DFT results

When TlCaSCl (space group R3m) is calculated with r2SCAN+rVV10, the energy cost of exfoliation per unit area (ΔE<sub>exf</sub>) is 20.8 meV/Å^2, the E<sub>exf</sub> per atom is 74 meV per atom, the E<sub>exf</sub> (unrelaxed layer) is 26.4 meV/Å^2 and the vacuum level difference between the two sides of the monolayer is 1.82 eV.